DFT results

Calculations on orthorhombic Nd$_{2}$NiO$_{4}$ (No. 64) with r²SCAN+U yield a maximum atomic-sphere spin moment excluding 4f moments of 1.61 Bohr magnetons, an average spin splitting in the highest 1 eV of occupied states of 0.013 eV, an avg. spin splitting (CBM to CBM + 1 eV) of 0.025 eV and an energy by which the best altermagnetic configuration is favored over the best non-altermagnetic one of -0.1 meV per magnetic atom.